DFT results

r2SCAN+rVV10 with HSE06 band edges predicts that the point defect As<sub>Sn</sub> in Ca<sub>5</sub>Sn<sub>2</sub>As<sub>6</sub> (space group Pbam) has an emission width at 300 K (hole capture at charge -1) of 0.25 eV.
DFT-r2SCAN predicts that K<sub>3</sub>LuSi<sub>3</sub>O<sub>9</sub> (space group Pmn2<sub>1</sub>) has a nearest neighbours (Si–O) of 1.60 Å, a nearest neighbours (Lu–O) of 2.15 Å and a nearest neighbours (K–O) of 2.63 Å.
DFT-r2SCAN predicts that CaYPtGa (space group Amm2) has a shear modulus of 23.1 GPa, a Young's modulus of 62.2 GPa, a Poisson ratio of 0.34, a density of 6.92 g/cm³, a hydrostatic bulk modulus of 64.2 GPa and a universal anisotropy index of 0.96.
DFT-r2SCAN predicts that K<sub>2</sub>Cu<sub>2</sub>GeS<sub>4</sub> (space group P2/c) has a gap slope with pressure of 68.4 meV/GPa, a theoretical gap slope with log volume of -2.54 eV, a theoretical least direct gap slope with log volume of -2.46 eV and a hydrostatic bulk modulus of 37.1 GPa.
MS0 gives Cu2SiS3 (space group Imm2) (-0.75% biaxial strain in the (010) plane) a volume of 17.2 Å³/atom.
SOGGA11-X predicts that magnesium titanate (space group R3c) (on the lattice of MgSnO3) has a theoretical smallest direct gap of 7.378 eV. When unstrained MgTiO3 (geikielite, R-3) is measured, the band gap is 3.7 eV.
BLYP predicts that NbCo<sub>3</sub> (space group P6<sub>3</sub>mc) has a volume of 12.9 Å³/atom.
DFT-HSE06 gives ZnScRhO<sub>4</sub> (space group Imma) a theoretical band gap of 2.64 eV.